At the PBE, with polar phonons by Feynman's polaron level, Mg2Zn3Se5 (R3m) shows a mass of the electrons' large polaron of 0.135 mₑ and a mass of the holes' large polaron of 1.979 mₑ.

According to r²SCAN, NbVF6 (Fm-3m) has a density of 3.30 g/cm³, an energy above competing phases of 10 meV/atom and a cohesive energy of 5.24 eV/atom.